Calculated properties

monoclinic Al2InAs2P (Pm) by DFT-r2SCAN → lowest optical phonon at the zone centre (negative if imaginary) 56.26 cm⁻¹
orthorhombic Zn3CuIr2 (Cmmm) by PET-OMAD-S (machine-learned potential) → lowest optical phonon at the zone centre (negative if imaginary) 59.81 cm⁻¹
monoclinic Cu2MnSc8 (C2/m) by MACE-MPA-0 (machine-learned potential) → lowest optical phonon at the zone centre (negative if imaginary) 60.36 cm⁻¹
monoclinic Y6As2P3Te (C2/m) by MACE-MPA-0 (machine-learned potential) → lowest optical phonon at the zone centre (negative if imaginary) 72.12 cm⁻¹
monoclinic Pd2Te2IBr3 (Pm) by r²SCAN+rVV10 → lowest optical phonon at the zone centre (negative if imaginary) -44.14 cm⁻¹
chalcopyrite silver gallium ditelluride by DFT-PBEsol → lowest optical phonon at the zone centre (negative if imaginary) 31.96 cm⁻¹
orthorhombic Ga2MgPdLa (F222) by DFT-r2SCAN → lowest optical phonon at the zone centre (negative if imaginary) 74.62 cm⁻¹
trigonal Si6GeC5 (P31m), under +1.5% shear between [1-100] and [0001] by DFT-r2SCAN → lowest optical phonon at the zone centre (negative if imaginary) 192.0 cm⁻¹
tetragonal Na5PS (P4/mmm) by PET-OMat-S (machine-learned potential) → lowest optical phonon at the zone centre (negative if imaginary) 99.44 cm⁻¹
Zn4S2SeTe (Pm), -1.6% uniaxial strain along [100] by DFT-PBEsol → lowest optical phonon at the zone centre (negative if imaginary) 44.36 cm⁻¹
monoclinic LiO8 (Cm), under 6 GPa pressure by PET-OMAD-S (machine-learned potential) → lowest optical phonon at the zone centre (negative if imaginary) -84.07 cm⁻¹
cubic MgInF3 (Pm-3m) by PET-MAD-S 1.6 (machine-learned potential) → lowest optical phonon at the zone centre (negative if imaginary) 67.87 cm⁻¹
monoclinic Pb3Ru7 (C2/m) by PET-OMAD-S (machine-learned potential) → lowest optical phonon at the zone centre (negative if imaginary) -98.93 cm⁻¹
monoclinic Pd3Ti2 (C2/m) by EAM (force field) → lowest optical phonon at the zone centre (negative if imaginary) 117.6 cm⁻¹
BiSb3S6 (Cm) by rVV10 → lowest optical phonon at the zone centre (negative if imaginary) 46.61 cm⁻¹
tetragonal WTa2HfO10 (P4mm) by DFT-PBEsol → lowest optical phonon at the zone centre (negative if imaginary) -25.07 cm⁻¹, mean electronic relative permittivity 4.631, long-wavelength refractive index (mean over directions) 2.152